{"formula": "Cs4TiVF10", "sg": "C2/m, #12", "xc": "PBEsol", "volume of the conventional unit cell (32 atoms) [Å³]": 648.6, "volume per atom [Å³]": 20.27}
{"formula": "PbZn3SeTe3", "sg": "Pmm2, #25", "xc": "r²SCAN", "volume of the conventional unit cell [Å³]": 248.5, "number of atoms in the cell": 8, "volume per atom [Å³]": 31.06}
{"formula": "SnGe2S3", "sg": "I4/mmm, #139", "xc": "PBE", "volume of the conventional unit cell [Å³]": 261.9, "number of formula units Z": 2, "volume per atom [Å³]": 21.83}
{"formula": "MgCdO2", "sg": "P4/mmm", "xc": "PBE+D3(BJ)", "volume of the conventional unit cell [Å³]": 47.24, "number of atoms in the cell": 4, "volume per atom [Å³]": 11.81}
{"formula": "K2Ti4O9", "sg": "C2/m, #12", "xc": "HSE06", "volume of the conventional unit cell [Å³]": 801.8, "number of formula units Z": 4}
{"formula": "Cd5HgSSe5", "sg": "P3m1, #156", "xc": "LDA", "volume of the conventional unit cell (12 atoms) [Å³]": 318.5}
{"formula": "Mn2CrHf2N5", "sg": "P2_1/m, #11", "xc": "r2SCAN+rVV10", "volume of the conventional unit cell (20 atoms) [Å³]": 217.0, "volume per atom [Å³]": 10.85}
{"formula": "LaNiAl2", "sg": "Cmcm, #63", "xc": "vdW-DF-C09", "volume of the conventional unit cell (Z = 4) [Å³]": 310.8}
{"formula": "Ba2PbHfO6", "sg": "Fm-3m", "xc": "r²SCAN", "volume of the conventional unit cell (40 atoms) [Å³]": 602.6}
{"formula": "Sr3Ni4As4", "sg": "C2/m, #12", "xc": "r²SCAN", "volume of the conventional unit cell (Z = 2) [Å³]": 426.4}
{"formula": "Cs2SnBrCl3I2", "sg": "Fmm2, #42", "xc": "PBEsol", "volume of the conventional unit cell (Z = 4) [Å³]": 1293}
{"formula": "AlTe", "sg": "Fm-3m, #225", "xc": "AM05", "volume of the conventional unit cell [Å³]": 193.3, "number of formula units Z": 4, "volume per atom [Å³]": 24.16}
{"formula": "perovskite-type ScRh3B", "xc": "r²SCAN", "volume of the conventional unit cell (Z = 1) [Å³]": 68.50, "volume per atom [Å³]": 13.70}
{"formula": "wurtzite MgS", "xc": "r2SCAN+rVV10", "volume of the conventional unit cell [Å³]": 90.00, "number of atoms in the cell": 4, "volume per atom [Å³]": 22.50}
{"formula": "Ca4FeO5", "sg": "C2, #5", "xc": "r2SCAN+U", "volume of the conventional unit cell [Å³]": 519.6, "number of atoms in the cell": 40}
{"formula": "ScNb3O6", "sg": "P6_322, #182", "xc": "r²SCAN", "volume of the conventional unit cell (Z = 2) [Å³]": 237.6}
{"formula": "Sb4S3", "sg": "Pnma, #62", "xc": "HSE06+D3", "volume of the conventional unit cell [Å³]": 770.0, "number of atoms in the cell": 28, "volume per atom [Å³]": 27.50}
{"formula": "Fe3Co3Si2", "sg": "Pn-3m, #224", "xc": "r²SCAN", "volume of the conventional unit cell [Å³]": 173.6, "number of atoms in the cell": 16}
{"formula": "Zn2STe", "sg": "R3m, #160", "xc": "PBEsol", "volume of the conventional unit cell (hexagonal axes) [Å³]": 562.1, "number of formula units Z": 6}
{"formula": "SnAuAgIn", "sg": "P42/mmc", "xc": "HSE06", "volume of the conventional unit cell [Å³]": 169.3, "number of formula units Z": 2}
{"formula": "ordered In0.75Al0.25N", "sg": "Cm, #8", "xc": "BLYP+D3", "volume of the conventional unit cell [Å³]": 237.2, "number of atoms in the cell": 16, "volume per atom [Å³]": 14.82}
{"formula": "ZrSn2O6", "sg": "Pbcn", "xc": "r²SCAN", "volume of the conventional unit cell [Å³]": 435.6, "number of formula units Z": 4}
{"formula": "Pt4Au5", "sg": "I4/mmm, #139", "xc": "SevenNet-l3i5 (machine-learned potential)", "volume of the conventional unit cell [Å³]": 306.5, "number of formula units Z": 2, "volume per atom [Å³]": 17.03}
{"formula": "EuNH", "sg": "Pnma, #62", "xc": "r²SCAN", "volume of the conventional unit cell (12 atoms) [Å³]": 153.4}